1. Li2AgSn2 [I41/amd], electrons: r2SCAN with spin–orbit coupling (remark: The undoped crystal's own electrons and holes change the coefficient by 10 μV/K or more up to 10²¹ per cm³ at 300 K, up to 10²¹ at 600 K and up to 10²¹ at 900 K, and the second set's often at heavier doping and lower temperature too. Those values, of which some even have their sign reversed, hang on the overlap, and on giving electrons and holes the same relaxation time. r2SCAN can close a real gap) thermoelectric power (TEP) at room temperature with doping of 1e+20 per cubic centimetre 5 uV/K, thermoelectric power (TEP) at room temperature with doping of 1e+21 per cubic centimetre 5 uV/K
2. NbCoIrZn [No. 216]: r2SCAN Co spin moment magnitude (with SOC) 1.59 μ_B
3. CaY2S4 [No. 62], at a temperature of 600 K: r2SCAN single-grain lattice thermal conductivity κl (a axis, 100 nm grain) 1.2 W/(m K), κL along b in a single 100 nm grain 2.3 W/(m K), c-axis lattice thermal conductivity of a single 100 nm grain 1.1 W/(m K)
4. Zn2In2S5 [No. 160], at a temperature of 300 K: r2SCAN+rVV10 phonon thermal conductivity (κph) 3.4 W/(m K), isotopically pure κph 3.4 W/(m K), lattice thermal conductivity κL for 100 nm grains 2.3 W/(m K), lattice contribution to the thermal diffusivity 2.0 mm²/s, CV/V 1.73 MJ/(m³ K), specific-heat-weighted anharmonic phonon linewidth in percent of frequency 4.0
5. BaSrMnS3 [No. 62]: r2SCAN+rVV10 electric field gradient Vzz at Ba 7.65 ×10²¹ V/m², ηQ(Ba) 0.94, abs(CQ) for Ba 43.6 MHz, highest ν_NQR(Ba) 24.8 MHz, electric field gradient Vzz at Sr -2.27 ×10²¹ V/m², ηQ(Sr) 0.40
6. Sr2ZnFeO6 [No. 225]: r2SCAN+U bulk modulus K 138 GPa
7. Zr5Nb [No. 12]: MACE-MPA-0 (machine-learned potential) minimum optical phonon frequency ω_min at the Γ point (imaginary modes negative) 37.98 cm⁻¹
8. YBi2O4At [P4/mmm]: r2SCAN electric field gradient Vzz at Y -1.21 ×10²¹ V/m², ηQ(Y) 0.00, electric field gradient Vzz at Bi -20.7 ×10²¹ V/m², ηQ(Bi) 0.00, abs(CQ) for Bi 211 MHz, highest ν_NQR(Bi) 35.2 MHz